First-principles data

| crystal | space group | theory | result |
|---|---|---|---|
| low cristobalite (SiO2) | - | DFT (r2SCAN) | unit cell volume (Z = 4) 172.7 Å³; volume per atom 14.39 Å³ |
| Ni3PdO6 | R3 | r2SCAN+U | unit cell volume (hexagonal axes) 290.7 Å³; number of formula units Z 3 |
| Pt5AgCu3Al3 | P2/m | DFT-PBEsol | conventional cell volume (12 atoms) 165.7 Å³ |
| ordered Al0.75In0.25N | P-43m | DFT (r2SCAN) | volume of the unit cell (8 atoms) 92.54 Å³; volume per atom 11.57 Å³ |
| Sr3MoO6 | P21/c | DFT (r2SCAN) | volume of the unit cell (20 atoms) 295.5 Å³ |
| CoIn2 | I4/mmm | DFT-PBE | unit cell volume 115.1 Å³; number of formula units Z 2 |
| Ta2NbCN2 | Ama2 | HISS+SOC | cell volume 274.1 Å³; number of atoms in the cell 24; volume per atom 11.42 Å³ |
| Pd4Cd4Bi | C2/m | MACE-MPA-0 (machine-learned potential) | unit cell volume (Z = 2) 341.9 Å³; volume per atom 19.00 Å³ |